Simulation summary

Q: What does r2SCAN give for Pd8Sn2B (Immm)?
A: The calculated SOC-corrected band gap is 0.00 eV.